DFT results

Formula	Symmetry	System	Method	Result
UP2S7	#70	-	r2SCAN+rVV10	distance to the convex hull 0.0 meV per atom; cohesive energy per atom 4.21 eV per atom; D_calc 3.39 g/cc; ΔEf with SOC -0.746 eV per atom
Ba2AuIn3Ga4	P-4m2	-	DFT-r2SCAN	volume-normalised absorption cross-section of a small spherical particle in water over 400–700 nm 15 μm²/μm³; volume-normalised absorption cross-section of a small spherical particle in water over 700–1350 nm 5.9 μm²/μm³
CoNiPd2As2	#72	-	DFT-r2SCAN	Im ε_inter at ħω = 0.5 eV 52; Im ε_inter at ħω = 0.75 eV 29; Im ε_inter at ħω = 1 eV 24; Im ε_inter at ħω = 1.25 eV 30; Im ε_inter at ħω = 1.5 eV 21; Im ε_inter at ħω = 2 eV 16
Pd2Ge0.476As0.524	#189	random solid solution	DFT-r2SCAN	ΔH_mix -9.1 meV per atom; solid-solution interaction parameter W -0.109 eV per shared site; D_calc 10.37 g/cc; relative volume of mixing ΔV_mix/V_Vegard -0.4 %
MgZrIrIn	#216	-	r2SCAN shifted to the HSE06 gap	n(0) 4.18; high-frequency dielectric constant 17.4; 589 nm refractive index 6.68; direct optical absorption onset E_onset at 1 μm⁻¹ 1.89 eV; calculated absorption onset relative to the band gap 0.78 eV; direct optical absorption onset E_onset at 10 μm⁻¹ 2.11 eV
(010) AgZnGaTe3 surface	#8	top layer AgZnGaTe3, then AgZnGaTe3, from the bulk band edges	r2SCAN+rVV10	surface ionization potential 4.85 eV
PdPt2Ga2	R-3m	-	DFT-r2SCAN	product of resistivity and electron mean free path along the least favourable axis 21.8 ×10⁻¹⁶ Ω m²
RbCu3Se2	#12	-	DFT-HSE06	calculated bandgap 1.10 eV